Computed values

rock-salt CdS in Fm-3m by PET-MAD-S 1.6 (machine-learned potential) => volume of the unit cell (8 atoms) 161.6 Å³, volume per atom 20.20 Å³
tetragonal Y2TiPt3Ga4 intermetallic in P-4m2 by DFT-r2SCAN => volume of the conventional unit cell (10 atoms) 185.0 Å³
tetragonal thallium cobalt fluoride (TlCoF4) in P4/mmm by r²SCAN+U => unit cell volume (Z = 1) 93.42 Å³
elpasolite Rb2NaAlF6 in Fm-3m by PET-MAD-S 1.6 (machine-learned potential) => unit cell volume (Z = 4) 565.9 Å³, volume per atom 14.15 Å³
orthorhombic La3LuCr4C2Si4 in Amm2 by DFT-HSE06 => conventional cell volume (28 atoms) 493.8 Å³
Sc2Pt4ZnCd in Cmmm by rMS-RPBEl => conventional cell volume 261.4 Å³, number of atoms in the cell 16
orthorhombic barium strontium oxide (BaSrO4) in Cmmm by BEEF-vdW => unit cell volume 194.1 Å³, number of atoms in the cell 12, volume per atom 16.17 Å³
elpasolite Cs2KInF6 by DFT-r2SCAN => conventional cell volume (40 atoms) 793.2 Å³
TlVO3 in Pbcm by DFT-r2SCAN => unit cell volume (20 atoms) 333.2 Å³
Nb3Se in Pm-3n by DFT-PBEsol => unit-cell volume (8 atoms) 132.1 Å³, volume per atom 16.52 Å³
Sc2SbSe in Pnma by SevenNet-0 (machine-learned potential) => unit cell volume 384.2 Å³, number of formula units Z 4
tetragonal Hf2Co intermetallic in I4/mcm by r²SCAN-L => cell volume V 213.8 Å³, number of atoms in the cell 12
hexagonal titanium selenide (TiSe2) in P6_3/mmc by r²SCAN+D3(BJ) => unit cell volume (Z = 2) 132.8 Å³, volume per atom 22.14 Å³
Sc3Sb2Te in Immm by r²SCAN+rVV10 => cell volume 301.9 Å³, number of atoms in the cell 12
monoclinic MgBe5B4O12 in P2/m by MACE-MPA-0 (machine-learned potential) => volume of the conventional unit cell (Z = 1) 166.8 Å³
Ta2InC in P63/mmc by PET-MAD-S 1.6 (machine-learned potential) => cell volume V 124.4 Å³, number of formula units Z 2
tetragonal magnesium cadmium sulfide (MgCd3S4) in P-4m2 by DFT-PBEsol => volume of the unit cell 192.5 Å³, number of formula units Z 1
tetragonal strontium titanium niobium oxide (Sr2TiNbO6) in I4/m by DFT-PBEsol => conventional cell volume 247.2 Å³, number of atoms in the cell 20, volume per atom 12.36 Å³
Mn2SnF6 in P-31m by DFT-HSE06 => volume of the conventional unit cell 137.7 Å³, number of formula units Z 1, volume per atom 15.30 Å³
rhombohedral sodium potassium niobium oxide (NaKNb2O6) in R3 by SevenNet-l3i5 (machine-learned potential) => unit cell volume (hexagonal axes, 30 atoms) 400.8 Å³
hexagonal manganese cobalt germanide (MnCoGe2) in P6/mmm by MACE-MPA-0 (machine-learned potential) => volume of the conventional unit cell (12 atoms) 172.6 Å³
UMnB4 in Pbam by DFT-r2SCAN => unit cell volume 232.3 Å³, number of atoms in the cell 24
tetragonal Ge2Zn2SeTe3 in P4/mmm by DFT-PBE => volume of the unit cell 195.7 Å³, number of formula units Z 1
tetragonal tantalum silver germanide (TaAgGe2) in P4/nmm by r²SCAN+SOC => unit cell volume 133.9 Å³, number of formula units Z 2
MoPt2Cu in Pmmm by mBEEF => cell volume V 55.64 Å³, number of atoms in the cell 4
trigonal rubidium lithium palladium fluoride (RbLiPdF6) in P312 by DFT-r2SCAN => volume of the unit cell (9 atoms) 145.5 Å³
rhombohedral Mo3As2Te2 in R3m by r²SCAN+rVV10 => volume of the unit cell (hexagonal axes, 21 atoms) 422.3 Å³, volume per atom 20.11 Å³
MgHf4Co5 in P4/mmm by DFT-PBEsol => cell volume V (10 atoms) 147.4 Å³, volume per atom 14.74 Å³
orthorhombic ZnInNS in Pna2_1 by DFT-r2SCAN => unit cell volume 279.7 Å³, number of formula units Z 4, volume per atom 17.48 Å³
Ac3CuMn2O9 in P-3m1 by r²SCAN+U => conventional cell volume 183.8 Å³, number of atoms in the cell 15, volume per atom 12.25 Å³
tetragonal barium silver arsenide (BaAg2As2) in I4/mmm by DFT-PBEsol => unit-cell volume 225.4 Å³, number of atoms in the cell 10, volume per atom 22.54 Å³
monoclinic Au8Zn2Ga intermetallic in C2/m by DFT-PBEsol => unit cell volume (Z = 2) 359.6 Å³